| compound | symmetry | theory | result |
|---|---|---|---|
| orthorhombic EuAlB3O7 | Cmme | r²SCAN | Bader partial charge averaged over Eu sites 1.64 e; Bader partial charge averaged over Al sites 2.59 e; Bader partial charge averaged over B sites 2.43 e; Bader partial charge averaged over O sites -1.65 e |
| monoclinic RbLiSO4 | P21/c | r²SCAN | Bader partial charge averaged over Rb sites 0.90 e; Bader partial charge averaged over Li sites 0.91 e; Bader partial charge averaged over S sites 4.09 e; Bader partial charge averaged over O sites -1.47 e |
| trigonal BaCa(SO4)2 | P-3m1 | r²SCAN | Bader partial charge averaged over Ba sites 1.72 e; Bader partial charge averaged over Ca sites 1.70 e; Bader partial charge averaged over S sites 4.11 e; Bader partial charge averaged over O sites -1.45 e |
| Ti4InAlN2 | P-6m2 | r²SCAN | Bader partial charge averaged over Ti sites 1.39 e; Bader partial charge averaged over In sites -0.86 e; Bader partial charge averaged over Al sites -0.86 e; Bader partial charge averaged over N sites -1.92 e |
| CaRhIr | Imma | r²SCAN | Bader partial charge averaged over Ca sites 1.36 e; Bader partial charge averaged over Rh sites -0.56 e; Bader partial charge averaged over Ir sites -0.80 e |
| triclinic Mg2Ga4Sn | P-1 | r²SCAN | Bader partial charge averaged over Mg sites 1.50 e; Bader partial charge averaged over Ga sites -0.61 e; Bader partial charge averaged over Sn sites -0.57 e |
| orthorhombic Rb2Ni2PtS4 | Fmmm | r²SCAN | Bader partial charge averaged over Rb sites 0.83 e; Bader partial charge averaged over Ni sites 0.51 e; Bader partial charge averaged over Pt sites 0.07 e; Bader partial charge averaged over S sites -0.69 e |
| hexagonal Y2Fe3Ir | P63/mmc | r²SCAN | Bader partial charge averaged over Y sites 1.51 e; Bader partial charge averaged over Fe sites -0.35 e; Bader partial charge averaged over Ir sites -1.98 e |